Formula  Space group  Functional  Result
cubic Li3Sb  -  DFT (PBE)  cell volume (16 atoms) 281.8 Å³
La2AuZn  P4/mmm  DFT (PBEsol)  volume of the conventional unit cell 101.6 Å³; number of formula units Z 1
Sn3GeSi9C  Cm  DFT (PBEsol)  conventional cell volume (Z = 2) 583.9 Å³; volume per atom 20.85 Å³
TaAsS  Immm  hybrid DFT (HSE06)  unit cell volume (Z = 4) 207.9 Å³; volume per atom 17.33 Å³
Cu5Ge  R32  DFT (r2SCAN)  unit-cell volume (hexagonal axes) 216.1 Å³; number of atoms in the cell 18
LaGd4Y3O8Te2F4  Amm2  DFT (r2SCAN)  cell volume (Z = 2) 731.3 Å³
K3Ho(PO4)2  P21/m  DFT (r2SCAN)  unit cell volume 384.4 Å³; number of formula units Z 2; volume per atom 13.73 Å³
Co2InGe2  P-3m1  DFT (PBEsol)  unit cell volume 74.51 Å³; number of formula units Z 1
Y2Zr2Ir4AlGa  C222  hybrid DFT (HSE06)  unit cell volume 394.1 Å³; number of formula units Z 2
Ta4MoS8  P-3m1  optB88-vdW  unit cell volume (13 atoms) 236.8 Å³; volume per atom 18.21 Å³
cubic perovskite CaSnO3  -  revTPSS  unit-cell volume 66.76 Å³; number of atoms in the cell 5
CdGa4As4Se  R3m  DFT (PBEsol)  cell volume (hexagonal axes) 709.6 Å³; number of atoms in the cell 30
CoPt2  I4/mmm  DFT (PBEsol)  cell volume (6 atoms) 81.79 Å³
Zr3Pd  Pm-3n  mBEEF  unit cell volume (Z = 2) 161.7 Å³; volume per atom 20.21 Å³
LaSbTe  P4/nmm  PET-OMat-S (machine-learned potential)  cell volume (6 atoms) 188.6 Å³; volume per atom 31.44 Å³
SnGeO4  Cmmm  AM05  unit-cell volume 133.4 Å³; number of formula units Z 2; volume per atom 11.12 Å³